{"formula": "ScCs2Se3", "sg": "Cmcm", "xc": "r2SCAN+rVV10", "theoretical band gap [eV]": 0.0}
{"formula": "MnSr2As2", "sg": "Ibam", "xc": "hybrid DFT (HSE06)", "theoretical band gap [eV]": 1.8}
{"formula": "Ga5AlIn2P6As2", "sg": "Pm", "case": "lattice parameters set to In2AlGa5P6Sb2 values", "xc": "hybrid DFT (HSE06)", "theoretical band gap [eV]": 1.3}
{"formula": "CuCoHf2", "sg": "Fm-3m", "xc": "r2SCAN+rVV10", "theoretical band gap [eV]": 0.0}
{"formula": "InAg3Ba2", "sg": "Cm", "xc": "BLYP", "theoretical band gap [eV]": 0.0}
{"formula": "Mn3YSr2O8", "sg": "P4/mmm", "xc": "hybrid DFT (HSE06)", "theoretical band gap [eV]": 0.0}
{"formula": "NiPt7", "sg": "Fm-3m", "case": "+2% biaxial strain parallel to (001), zero out-of-plane strain", "xc": "optB88-vdW", "theoretical band gap [eV]": 0.0}
{"formula": "C11H9BrN2O2", "sg": "P-1", "xc": "hybrid DFT (HSE06)", "theoretical band gap [eV]": 3.9}
{"formula": "Co2CaCsCl8", "sg": "P-1", "xc": "hybrid DFT (HSE06)", "theoretical band gap [eV]": 0.3}
{"formula": "Hg3Cu6Sb4S12", "sg": "R3", "xc": "hybrid DFT (HSE06)", "theoretical band gap [eV]": 1.2}
{"formula": "PuCu2Ra2Se5", "sg": "C2/m", "xc": "hybrid DFT (HSE06)", "theoretical band gap [eV]": 0.2}
{"formula": "C14H10O4N2", "sg": "P-1", "xc": "hybrid DFT (HSE06)", "theoretical band gap [eV]": 2.8}
{"formula": "Zn3MoN4", "sg": "Pmn21", "case": "-3% biaxial strain in the (001) plane", "xc": "r2SCAN+SOC", "theoretical band gap [eV]": 2.4}
{"formula": "Y2LiCsS4", "sg": "Cmcm", "xc": "hybrid DFT (HSE06)", "theoretical band gap [eV]": 2.9}
{"formula": "palladseite (Pd17Se15)", "xc": "hybrid DFT (HSE06)", "theoretical band gap [eV]": 0.0, "expt.": "band gap 0 eV (a metal, no gap)"}
{"formula": "Mo2Sb2O11", "sg": "R-3m", "xc": "hybrid DFT (HSE06)", "theoretical band gap [eV]": 3.9}
{"formula": "LuBaP2O8", "sg": "P-3m1", "case": "at a pressure of 2 GPa", "xc": "HSE12s+SOC", "theoretical band gap [eV]": 0.0}
{"formula": "Sn4AgPd15", "sg": "P4/mmm", "xc": "HISS", "theoretical band gap [eV]": 0.0}
{"formula": "Ni9CdIn2", "sg": "P-3m1", "case": "on the lattice of Pt9CdIn2", "xc": "HISS", "theoretical band gap [eV]": 0.0}
{"formula": "Tl2LaAcSe4", "sg": "P2/m", "xc": "DFT (PBEsol)", "theoretical band gap [eV]": 1.5}
{"formula": "K6FeCl8", "sg": "Immm", "xc": "hybrid DFT (HSE06)", "theoretical band gap [eV]": 3.9}
{"formula": "FeLiRb2H6", "sg": "P-3m1", "xc": "hybrid DFT (HSE06)", "theoretical band gap [eV]": 3.5}
{"formula": "SnLa3C", "sg": "P-1", "xc": "DFT (r2SCAN)", "theoretical band gap [eV]": 0.0}
{"formula": "CuRbCl2", "sg": "R-3m", "xc": "hybrid DFT (HSE06)", "theoretical band gap [eV]": 4.8}